DFT results

DFT (r2SCAN) predicts that MgRh2In [No. 225] has a volume of the conventional unit cell of 249.1 Å³ and a number of atoms in the cell of 16.

DFT (r2SCAN) gives CsKNaBP2 [No. 129] a volume of the conventional unit cell (12 atoms) of 368.0 Å³.